Computed values

Y2GaSbO7 in Imma by DFT-r2SCAN → ΔE(VB1–VB2) 0.20 eV
orthorhombic ferrous sulfate in Pnma by DFT-HSE06 → calculated direct band gap 4.06 eV